Computed values

HSE06 hybrid DFT predicts that Mg4Bi2O [I4/mmm] has a unit-cell parameter a of 4.411 Å, a unit cell dimension c of 14.56 Å, a calculated density of 6.225 g/cc and an average distance from each atom to its closest neighbor of 2.411 Å.

r2SCAN meta-GGA gives PbMgS2 [P3m1] (under an applied pressure of 8 GPa) a unit-cell parameter a of 3.842 Å, a unit cell dimension c of 7.603 Å, a calculated density of 5.051 g/cc, an average distance from each atom to its closest neighbor of 2.440 Å, a shortest Pb nearest-neighbour distance of 2.676 Å and a first-shell Pb bond distance (max.) of 2.676 Å.

r2SCAN meta-GGA gives MnFe6Ni [Pmm2] a unit-cell parameter a of 2.858 Å, a b-axis length of 4.106 Å, a unit cell dimension c of 8.114 Å, a calculated density of 7.826 g/cc and an average distance from each atom to its closest neighbor of 2.467 Å.

DFT (PBE) predicts that Mn16AlGe12 [Cm] has a unit-cell parameter a of 8.776 Å, a b-axis length of 12.29 Å, a unit cell dimension c of 8.384 Å and a lattice parameter β (conventional cell) of 118.0 deg.